tetragonal scheelite bismuth orthovanadate (space group I4_1/a) was studied in HSE06, where its unit cell volume equals 303.6 Å³ and its number of formula units Z equals 4.
NbScC2 (space group P6_3/mmc) was studied in r²SCAN, where its unit cell volume (Z = 2) equals 94.16 Å³.
Within WC, Hg2PbSeTe2 (space group Cm) is found to have a unit cell volume (Z = 2) of 424.8 Å³.
AuBe2 (space group Fd-3m) was studied in r2SCAN+rVV10, where its unit cell volume equals 260.9 Å³, its number of atoms in the cell equals 24 and its volume per atom equals 10.87 Å³.
SnZr3O8 (space group Pm-3m) was studied in PBEsol, where its unit cell volume (12 atoms) equals 129.9 Å³.
Within r2SCAN+rVV10, IrLaAs (space group I4_1md) is found to have a unit cell volume (Z = 4) of 262.9 Å³.
Within SevenNet-l3i5 (machine-learned potential), Ag5Pt3 (space group Cmmm) is found to have a unit cell volume of 273.1 Å³ and a number of atoms in the cell of 16.
Within r²SCAN, MnCu (space group P4/mmm) is found to have a unit cell volume (2 atoms) of 25.88 Å³ and a volume per atom of 12.94 Å³.